Computed values

| crystal | space group | theory | result |
|---|---|---|---|
| cubic YFeNi₄Se₈ | F4̄3m | DFT (PBE) | conventional cell volume (56 atoms) 1161 Å³ |
| triclinic HfTa₂AlC₄ | P1 | MACE-MPA-0 (machine-learned potential) | unit-cell volume (16 atoms) 180.3 Å³ |
| tetragonal SrAgGaN | P4/nmm | DFT (r2SCAN) | volume of the conventional unit cell 152.2 Å³; number of atoms in the cell 8 |
| orthorhombic Sr₂CaPN | Ima2 | DFT (r2SCAN) | conventional cell volume 482.2 Å³; number of atoms in the cell 20 |
| LiN3 | C2/m | r2SCAN+D3(BJ) | volume of the unit cell (8 atoms) 83.76 Å³ |
| trigonal VFeGaC | P3̄m1 | DFT-LDA | unit cell volume 85.61 Å³; number of formula units Z 2 |
| monoclinic SnSi₃Ge₄ | Cm | DFT (r2SCAN) | unit cell volume 368.9 Å³; number of formula units Z 2; volume per atom 23.06 Å³ |
| orthorhombic KBaCuO₃ | Imm2 | DFT (PBE) | cell volume V (Z = 2) 202.4 Å³; volume per atom 16.87 Å³ |